compound, space group, case, theory, remark, result, lab value
Ba2Mn2Sb2O, P63/mmc, -, r2SCAN+rVV10 and PBEsol+U, -, strongest infrared line wavenumber 559 cm⁻¹; intensity of the strongest IR band 1356 km/mol; sum of IR intensities 3029 km/mol; highest LO frequency of the IR-active modes 597 cm⁻¹, -
ZnInGaO4, R3m, "Zr on Ga's site, in the growth that favours it most", r2SCAN with HSE06 band edges, further charges may be stable, defect formation energy at the valence band maximum (q = +1) -1.84 eV; defect formation energy at the valence band maximum (q = 0) 1.14 eV, -
Ca2Ge2Si, C2/m, -, r2SCAN, "metallic, and in good metals electrons carry most of the heat", B/G ratio 1.60; longitudinal speed of sound 5.04 km s⁻¹; v_t 2.94 km s⁻¹; average elastic wave velocity v_m 3.26 km s⁻¹; Debye temperature 342 K; minimum lattice contribution to the thermal conductivity 0.75 W m-1 K-1, -
sodium lead manganese bromide (NaPbMnBr5), C2/c, -, HSE06, -, maximum absolute local magnetic moment on Mn (atomic-sphere integration) 4.43 μ_B, -
NaH2Cl3, P21/m, -, r2SCAN+rVV10 shifted to the HSE06 gap, -, refractive index n_b at 589 nm 1.55; refractive index at 589 nm for light polarized at 8° to a 1.57; refractive index at 589 nm approximately along c* 1.65, -
ilmenite-type sodium bismuthate(V), -, -, r2SCAN shifted to the HSE06 gap, -, calculated E_onset − E_g 0.22 eV; optical absorption edge at 10 μm⁻¹ (direct transitions only) 3.32 eV; direct absorption coefficient at 589 nm 0.00 per μm; ideal solar cell efficiency for a 0.5 μm thick absorber with direct absorption only 5.9 %, -
LaBTeO5, Pbca, -, r2SCAN + spin-orbit coupling, -, spin-splitting energy ΔE (VB) 0.00 meV; VB spin-splitting coefficient α 0.00 eV Å; conduction-band spin splitting Δ_c 0.00 meV; conduction-band spin-splitting constant α 0.00 eV Å, -
barium hexafluorostannate, R-3, point defect O_F, r2SCAN with HSE06 band edges, -, (+2/+1) thermodynamic transition level above the valence band edge 1.21 eV; (+2/+1) thermodynamic transition level below the conduction band edge 6.63 eV; (+1/0) thermodynamic transition level above the valence band edge 1.86 eV; (+1/0) thermodynamic transition level below the conduction band edge 5.99 eV; (0/-1) thermodynamic transition level above the valence band edge 4.56 eV; (0/-1) thermodynamic transition level below the conduction band edge 3.29 eV, -
sillenite Bi12GeO20, -, -, r2SCAN, -, elastic stiffness C11 128 GPa; elastic stiffness C12 29.4 GPa; elastic stiffness C44 25.2 GPa, "C11 128 GPa (single crystal, constant electric field), C12 30.5 GPa (point group 23, single crystal), C44 25.5 GPa (single crystal, 300 K)"
AgGa2AsS2, P-4m2, -, HSE06, -, heat of formation -0.54 eV atom⁻¹, -
WTe3O12, P2, -, r2SCAN, -, high-frequency dielectric constant ε_∞ 4.06; ε_ionic 6.35; refractive index (RI) 2.01; birefringence Δn 0.198; normal-incidence reflectance below the band gap 0.113; electronic polarizability volume 25.6 Å³ per formula unit, -
K4Rh3IrS8, R-3m, -, r2SCAN, -, Bader volume averaged over K sites 19.6 Å^3; Bader volume averaged over Rh sites 15.1 Å^3; Bader volume averaged over Ir sites 16.9 Å^3; Bader volume averaged over S sites 22.4 Å^3, -
Ti2RuS4, C2/m, -, r2SCAN, -, shortest Ru–S distance 2.38 Å; shortest Ti–S distance 2.42 Å, -
LaZn2PN4, I-42m, -, r2SCAN, -, magnitude of C_Q(Zn) 24.5 MHz; highest-frequency Zn NQR line 7.34 MHz; V_zz at the P nucleus 0.101 ×10²¹ V/m²; EFG asymmetry parameter η at the P site 0.00; V_zz at the N nucleus -3.95 ×10²¹ V/m²; EFG asymmetry parameter η at the N site 0.29, -
intermetallic Ba2NiRhIn6, R-3m, -, r2SCAN, -, imaginary part of the interband dielectric function at 0.5 eV 22; imaginary part of the interband dielectric function at 0.75 eV 41; imaginary part of the interband dielectric function at 1 eV 42; imaginary part of the interband dielectric function at 1.25 eV 37; imaginary part of the interband dielectric function at 1.5 eV 33; imaginary part of the interband dielectric function at 2 eV 22, -
intermetallic Mg2Pd6Au, P42/mnm, -, r2SCAN, -, lightness (L*) 81; a* (CIELAB colour) 2; b* (CIELAB color) 3; metric chroma C*_ab 3, -